Computed values

Calculations on Nb4CN3 (space group P2/m, no. 10) with MACE-MPA-0 (machine-learned potential) yield a unit cell volume (8 atoms) of 87.35 Å³. Calculations on CuZnO2 (space group P-4m2, no. 115) with MACE-MPA-0 (machine-learned potential) yield a cell volume V of 48.40 Å³, a number of atoms in the cell of 4 and a volume per atom of 12.10 Å³. Calculations on Y2ZnO4 (space group Fd-3m) with r²SCAN yield a cell volume (56 atoms) of 795.2 Å³. Calculations on ScGa5As (space group P21/c) with r²SCAN yield a cell volume of 1119 Å³ and a number of formula units Z of 8.